r²SCAN+rVV10 run on Co2Se2ICl in Pmm2 finished: enthalpy of formation = -0.41 eV/atom
PET-OMAD-S (machine-learned potential) run on Au1 Cu5 Pt2 in I4/mmm finished: enthalpy of formation = -0.10 eV/atom